formula  symmetry  theory  average nearest-neighbor distance at the 6-coordinate Ti site [angstrom]
Ti2SSeTe2  Pm  r2SCAN+D3(BJ)  2.623